Calculated properties

ZrPtSi2 in Pmn21, (100) surface, 6.1 Å film by rev-vdW-DF2 (remark: doubtful: it includes the strain energy of another functional's geometry) -> surface energy per unit area 1.43 J/m²
orthorhombic ZrGaSb(010) surface in Cmcm, #63 by r²SCAN -> surface energy per unit area 0.31 J/m²
Al6P4SbAs in Cm, (010) surface, 17.9 Å film by PET-OMat-S (machine-learned potential) -> surface energy per unit area 0.88 J/m²
trigonal GaAlAsSb(112̄0) surface in P3m1, #156, 8.4 Å film by PBEsol -> surface energy per unit area 0.49 J/m²
rhombohedral Rh(HF₂)₃(101̄1) surface in R3̄, #148, another cut by r2SCAN+rVV10 (remark: may be polar) -> surface energy per unit area 0.82 J/m²
monoclinic Ru₂GaP(100) surface in P2₁, #4, 14.1 Å film by PET-OMat-S (machine-learned potential) -> surface energy per unit area 1.85 J/m²
trigonal MgZn₃S₂Se₂(112̄0) surface in P3m1, #156, 8.0 Å film by PW91 (remark: doubtful: it includes the strain energy of another functional's geometry) -> surface energy per unit area 0.38 J/m²
tetragonal CrTiHfN₃(110) surface in I4mm, #107, 4.3 Å film by PET-OMat-S (machine-learned potential) -> surface energy per unit area 1.04 J/m²
D022 NbAl₃(100) surface in I4/mmm, #139, 5.8 Å film by PBE (remark: doubtful: it includes the strain energy of another functional's geometry) -> surface energy per unit area 2.03 J/m²
orthorhombic Ta₂O₅(110) surface in Cmmm, #65, 11.1 Å film by SevenNet-l3i5+D3(BJ) (machine-learned potential) -> surface energy per unit area 0.83 J/m²
NaCl-type NaBr(110) surface, 4.3 Å film by PBE -> surface energy per unit area 0.21 J/m² [experiment: NaBr (Fm-3m): surface energy = 0.178 J/m² ((001) face, extrapolated to 0 K, cleavage or contact angle)]
orthorhombic RuPdGe₂(010) surface in Pmn2₁, #31, 11.6 Å film by r²SCAN -> surface energy per unit area 2.12 J/m²
cubic Cu₂O(111) surface in Pn3̄m, #224, 9.8 Å film by MACE-MPA-0 (machine-learned potential) -> surface energy per unit area 0.78 J/m²
tetragonal SrSnP(110) surface in P4/nmm, #129 by r²SCAN -> surface energy per unit area 0.42 J/m²
monoclinic ZrNb(001) surface in P2₁/m, #11, 5.7 Å film by PBEsol -> surface energy per unit area 1.88 J/m²
rhombohedral TeO₃(112̄0) surface in R3̄c, #167, 12.6 Å film by PBE -> surface energy per unit area 1.01 J/m²
orthorhombic Mo₂Re(001) surface in Fmmm, #69, 6.6 Å film by PET-OMat-S (machine-learned potential) -> surface energy per unit area 2.87 J/m²
monoclinic AgBiCl₆(001) surface in C2, #5 by vdW-DF3-opt2 -> surface energy per unit area 0.08 J/m²
Y2CuO2Cl3 in P3m1, (0001) surface by r2SCAN+rVV10 -> surface energy per unit area 0.13 J/m²
hexagonal CaZnSi(101̄1) surface in P6̄m2, #187 by r²SCAN -> surface energy per unit area 1.02 J/m²
tetragonal Ta₂Si(211) surface in I4/mcm, #140 by r2SCAN+rVV10 -> surface energy per unit area 3.01 J/m²
hexagonal CuS(101̄0) surface in P6₃mc, #186 by r²SCAN -> surface energy per unit area 0.51 J/m²
tetragonal CsIrSn₄(001) surface in I4/mcm, #140, another cut by PBE -> surface energy per unit area 0.30 J/m²
orthorhombic ordered NiGe₀.₅Si₀.₅(010) surface in Pmn2₁, #31, 15.8 Å film by PBE (remark: doubtful: it includes the strain energy of another functional's geometry) -> surface energy per unit area 1.62 J/m²